Calculated properties

* hcp Ag (space group P63/mmc): DFT-PBE unit cell volume 36.28 Å³, number of atoms in the cell 2, volume per atom 18.14 Å³